Simulation summary

TlCdVBr6 (C2) was studied in r2SCAN+U+rVV10, where its energy above hull (E$_{hull}$) equals 50 meV atom⁻¹, its mass per unit volume equals 4.90 g/cm3 and its DFT+SOC formation energy equals -0.967 eV per atom.

Rb2BiPaO6 (Fm-3m) was studied in r2SCAN, where its density of states effective mass for electrons equals 1.2 m_e, its effective density of states for electrons at T = 300 K equals 3.1e+19 cm^-3, its CB1–CB2 separation equals 1.72 eV, its effective mass (holes) equals 3.5 m_e, its m*$_{DOS}$,h equals 17 m_e and its effective density of states in the valence band at 300 K equals 1.8e+21 cm^-3.

La2Au3GaAl4 (P-4m2) was studied in r2SCAN, where its plasma frequency along the a axis equals 5.4 eV and its c-axis plasma frequency equals 3.3 eV.

Within r2SCAN, a SrHg$_{3}$Ti$_{4}$O$_{12}$(321) slab (Im$\bar{3}$) (remark: perhaps lowered by a distortion) is found to have a γ$_{surf}$ of 1.11 J m⁻².

Within r2SCAN, Zn$_{2}$SnSiN$_{4}$ (Pmn2$_{1}$) is found to have an avg. Bader vol. (Zn) of 10.6 Å³, an avg. Bader vol. (Sn) of 13.2 Å³, an avg. Bader vol. (Si) of 3.3 Å³ and an avg. Bader vol. (N) of 14.1 Å³.

A vacancy–nitrogen defect pair (V$_{\mathrm{O}}$–N$_{\mathrm{O}}$) in hexagonal lanthanum(III) oxide was studied in r2SCAN (remark: a level of N_O–v_O may be missing), where its E$_{rel}$ (lowest found at r = 4.56 Å, q = +1, zero at the nearest pair) equals 0.11 eV and its E$_{rel}$ (lowest found at r = 5.04 Å, q = +1, zero at the nearest pair) equals 0.02 eV.

SrAu$_{5}$Al (I$\bar{4}$m2) was studied in r2SCAN, where its minimum Au–Al interatomic distance equals 2.66 Å, its NN Au–Au separation equals 2.81 Å and its minimum Sr–Au interatomic distance equals 3.09 Å.

Within r2SCAN+U, Y$_{3}$VO$_{5}$(OH)$_{3}$ (P2$_{1}$/m) is found to have a modulus of rigidity (G) of 58.1 GPa, a Young modulus of 151 GPa, a lateral contraction ratio ν of 0.30, a mass per unit volume of 4.59 g/cm3, a B of 123 GPa and a universal anisotropic index of 0.46.

Ir6Zn3Al2Ga (Cmmm) was studied in r2SCAN, where its B$_{0}$ equals 242 GPa.

LaZn$_{2}$ (Imma) was studied in r2SCAN, where its ħω_p (intraband, unscreened) equals 3.73 eV, its first (lowest) plasmon energy equals 12.23 eV, its plasmonic quality factor −ε$_{1}$/ε$_{2}$ at 633 nm equals 0.16, its percentage of solar radiation absorbed by an opaque slab equals 37 %, its luminous transmittance T$_{lum}$ for a 10 nm thin film equals 20 % and its bandwidth of hyperbolic dispersion equals 0.00 eV.

Within r2SCAN, SrCaAu$_{10}$ (Pmmm) is found to have a modulus of rigidity (G) of 27.9 GPa, a Young modulus of 77.0 GPa, a lateral contraction ratio ν of 0.38, a mass per unit volume of 13.8 g/cm3, a B of 106 GPa and a universal anisotropic index of 0.27.

Hg$_{4}$SSe$_{2}$Te (P4/mmm) was studied in r2SCAN, where its mass per unit volume equals 9.469 g/cm3, its mean nearest-neighbour (NN) spacing equals 2.740 Å, its lattice parameter along the a axis equals 4.126 Å, its lattice parameter c equals 11.54 Å and its mean bond length between the Hg site and its 6 nearest neighbours equals 2.906 Å.

Within r2SCAN, Zr$_{10}$Ga$_{3}$Sb$_{3}$ (P$\bar{6}$2m) (remark: metallic, and in good metals electrons carry most of the heat) is found to have a bulk-to-shear modulus ratio of 1.82, a speed of longitudinal sound waves of 5.29 km s⁻¹, a transverse acoustic velocity of 2.98 km s⁻¹, an average speed of sound of 3.31 km s⁻¹, a characteristic Debye temperature Θ of 355 K and a theoretical minimum κ$_{L}$ of 0.81 W m-1 K-1.

ScPdGa (P-6m2) was studied in HSE06, where its theoretical bandgap equals 0.00 eV.

C$_{30}$H$_{22}$N$_{4}$O$_{8}$ (P$\bar{1}$) was studied in r2SCAN+rVV10, where its electron effective mass m* equals 17.00 m_e.

Within r2SCAN+rVV10, CsK$_{2}$Ag$_{3}$Sb$_{2}$ (R$\bar{3}$m) is found to have an energy above hull (E$_{hull}$) of 0.0 meV atom⁻¹, a cohesive energy per atom of 2.64 eV per atom, a mass per unit volume of 5.09 g/cm3 and a DFT+SOC formation energy of -0.425 eV per atom.